Computed values

- AgScO2 [P63/mmc]: r2SCAN meta-GGA rms displacement along one axis at 0 K (Ag) 0.044 Å, rms displacement along one axis at 0 K (Sc) 0.042 Å, rms displacement along one axis at 0 K (O) 0.053 Å
- ZrAl4C4 [P-3m1]: r2SCAN meta-GGA rms displacement along one axis at 0 K (Zr) 0.032 Å, rms displacement along one axis at 0 K (Al) 0.045 Å, rms displacement along one axis at 0 K (C) 0.052 Å
- Ba3Ti2O7 [Fmm2]: r2SCAN meta-GGA rms displacement along one axis at 0 K (Ba) 0.035 Å, rms displacement along one axis at 0 K (Ti) 0.039 Å, rms displacement along one axis at 0 K (O) 0.058 Å
- BiFeO4 [I41md]: r2SCAN+U rms displacement along one axis at 0 K (Bi) 0.027 Å, rms displacement along one axis at 0 K (Fe) 0.040 Å, rms displacement along one axis at 0 K (O) 0.057 Å
- churchite-(Y) (YPO4·2H2O): r2SCAN+rVV10 rms displacement along one axis at 0 K (Y) 0.036 Å, rms displacement along one axis at 0 K (H) 0.135 Å, rms displacement along one axis at 0 K (P) 0.041 Å, rms displacement along one axis at 0 K (O) 0.063 Å
- CaGeF6 [R-3]: r2SCAN meta-GGA rms displacement along one axis at 0 K (Ca) 0.051 Å, rms displacement along one axis at 0 K (Ge) 0.040 Å, rms displacement along one axis at 0 K (F) 0.069 Å
- α-silicon nitride: r2SCAN meta-GGA rms displacement along one axis at 0 K (Si) 0.038 Å, rms displacement along one axis at 0 K (N) 0.048 Å
- double perovskite Ba2MgTeO6: r2SCAN meta-GGA rms displacement along one axis at 0 K (Ba) 0.034 Å, rms displacement along one axis at 0 K (Mg) 0.052 Å, rms displacement along one axis at 0 K (Te) 0.027 Å, rms displacement along one axis at 0 K (O) 0.057 Å
- AgPO3 [P21/c]: r2SCAN meta-GGA rms displacement along one axis at 0 K (Ag) 0.051 Å, rms displacement along one axis at 0 K (P) 0.045 Å, rms displacement along one axis at 0 K (O) 0.065 Å
- Ag2ScGaS4 [I-4]: r2SCAN meta-GGA rms displacement along one axis at 0 K (Ag) 0.058 Å, rms displacement along one axis at 0 K (Sc) 0.051 Å, rms displacement along one axis at 0 K (Ga) 0.047 Å, rms displacement along one axis at 0 K (S) 0.056 Å
- Cu3AsSe2S2 [C2]: r2SCAN meta-GGA rms displacement along one axis at 0 K (Cu) 0.052 Å, rms displacement along one axis at 0 K (As) 0.041 Å, rms displacement along one axis at 0 K (Se) 0.043 Å, rms displacement along one axis at 0 K (S) 0.052 Å
- Mg2PtSi [P63/mmc]: r2SCAN meta-GGA rms displacement along one axis at 0 K (Mg) 0.057 Å, rms displacement along one axis at 0 K (Pt) 0.031 Å, rms displacement along one axis at 0 K (Si) 0.052 Å
- LiHoO2 [P21/c]: r2SCAN meta-GGA rms displacement along one axis at 0 K (Li) 0.089 Å, rms displacement along one axis at 0 K (Ho) 0.030 Å, rms displacement along one axis at 0 K (O) 0.056 Å
- cryolite-type trisodium hexahydroaluminate: r2SCAN meta-GGA rms displacement along one axis at 0 K (Na) 0.074 Å, rms displacement along one axis at 0 K (Al) 0.057 Å, rms displacement along one axis at 0 K (H) 0.149 Å
- Ag2TeCl6 [R-3]: r2SCAN+rVV10 rms displacement along one axis at 0 K (Ag) 0.064 Å, rms displacement along one axis at 0 K (Te) 0.043 Å, rms displacement along one axis at 0 K (Cl) 0.067 Å
- L12 FePt3 [Pm-3m]: r2SCAN meta-GGA rms displacement along one axis at 0 K (Fe) 0.043 Å, rms displacement along one axis at 0 K (Pt) 0.029 Å